| Formula | Functional | Cell volume (Z = 2) [Å³] |
|---|---|---|
| 2H-lanthanum dibromide | r2SCAN+rVV10 | 202.1 |